| Formula | Space group | Theory | Result | expt. |
|---|---|---|---|---|
| LaCo4Si4 | I4/m | GGA-PBE | mass density 6.24 g/cm3; cohesive energy 5.33 eV per atom; N(E$_{F}$) 0.57 per eV per atom | - |
| ZrBeSi | P$\bar{6}$m2 | r2SCAN+rVV10 | mass density 4.91 g/cm3; ΔE vs. competing phases -103 meV atom⁻¹; cohesive energy 5.69 eV per atom; N(E$_{F}$) 0.10 per eV per atom | ZrBeSi (filled NiAs type, P63/mmc): density = 4.95 g/cm³ (X-ray diffraction) |